DFT-r2SCAN gives GaW<sub>3</sub> (space group Pmma, no. 51) a unit-cell volume of 123.6 Å³ and a number of atoms in the cell of 8.
DFT-PBEsol gives I<sub>5</sub>Na<sub>4</sub>Tl (space group Immm, no. 71) a unit-cell volume (Z = 2) of 694.9 Å³ and a volume per atom of 34.74 Å³.
PET-OMAD-S+D3(BJ) (machine-learned potential) predicts that BaCa<sub>3</sub>S<sub>4</sub> (space group Cmmm, no. 65) has a unit-cell volume of 381.5 Å³, a number of formula units Z of 2 and a volume per atom of 23.84 Å³.
DFT-r2SCAN predicts that CoRuSc (space group Cmcm, no. 63) has a unit-cell volume (Z = 8) of 360.5 Å³.
PET-OMAD-S (machine-learned potential) gives antifluorite Li<sub>2</sub>Se a unit-cell volume of 210.4 Å³ and a number of atoms in the cell of 12.
DFT-HSE06 predicts that Ca<sub>4</sub>Ni (space group Pm-3m, no. 221) has a unit-cell volume of 177.0 Å³ and a number of atoms in the cell of 5.
DFT-PBEsol gives AlCNbZr (space group P-3m1, no. 164) a unit-cell volume of 125.0 Å³ and a number of atoms in the cell of 8.
DFT-PBEsol gives Cd4Te3S (space group P-43m) a unit-cell volume of 252.7 Å³ and a number of formula units Z of 1.
SevenNet-0 (machine-learned potential) gives In2GaAlSb4 (space group P3m1) a unit-cell volume of 266.2 Å³ and a number of atoms in the cell of 8.
rVV10 predicts that C<sub>10</sub>H<sub>6</sub>I<sub>2</sub>N<sub>2</sub>O<sub>4</sub> (space group P-1, no. 2) has a unit-cell volume (24 atoms) of 314.1 Å³.
PET-MAD-S 1.6 (machine-learned potential) gives AgTl2AlF6 (space group Fm-3m) a unit-cell volume of 607.8 Å³ and a number of formula units Z of 4.
DFT-PBEsol predicts that Mg3Zn4Te7 (space group Cm) has a unit-cell volume (28 atoms) of 844.8 Å³.
N12-SX gives rutile O<sub>2</sub>Ti (space group P4<sub>2</sub>/mnm, no. 136) a unit-cell volume of 61.90 Å³ and a number of formula units Z of 2.
r2SCAN+SOC predicts that Ag<sub>2</sub>GeS<sub>2</sub>Te<sub>2</sub>Zn (space group Fmm2, no. 42) has a unit-cell volume of 826.3 Å³ and a number of atoms in the cell of 32.
DFT-PBEsol predicts that AlCuHf<sub>2</sub> (space group Pmmm, no. 47) has a unit-cell volume (Z = 1) of 68.93 Å³.
r2SCAN+U gives O<sub>9</sub>Ti<sub>2</sub>V<sub>4</sub> (space group P-3c1, no. 165) a unit-cell volume (30 atoms) of 309.0 Å³ and a volume per atom of 10.30 Å³.
SevenNet-0 (machine-learned potential) gives eta2-AlCu (space group C2/m) a unit-cell volume (Z = 10) of 280.0 Å³.
PET-OMAD-S (machine-learned potential) gives Se<sub>2</sub>Zr (space group P4<sub>2</sub>/nmc, no. 137) a unit-cell volume of 139.8 Å³ and a number of formula units Z of 2.
DFT-PBEsol predicts that F<sub>6</sub>InRu (space group R-3m, no. 166) (remark: not the ground state; doubtful) has a unit-cell volume (hexagonal axes) of 368.3 Å³, a number of formula units Z of 3 and a volume per atom of 15.35 Å³.
r2SCAN+D3(BJ)-ATM predicts that NbOBr2 (space group C2) has a unit-cell volume of 370.8 Å³ and a number of atoms in the cell of 16.
DFT-r2SCAN predicts that Ni<sub>3</sub>Sc<sub>2</sub>Si (space group P6<sub>3</sub>/mmc, no. 194) has a unit-cell volume of 163.4 Å³ and a number of atoms in the cell of 12.
DFT (LDA) predicts that Co<sub>3</sub>GaSc<sub>2</sub> (space group R-3m, no. 166) has a unit-cell volume (hexagonal axes) of 237.4 Å³ and a number of atoms in the cell of 18.
WC gives Ba2ZnS3 (space group Pnma) a unit-cell volume (24 atoms) of 616.8 Å³.
DFT-PBEsol predicts that PdTiZn<sub>2</sub> (space group P4/mmm, no. 123) has a unit-cell volume of 57.32 Å³, a number of formula units Z of 1 and a volume per atom of 14.33 Å³.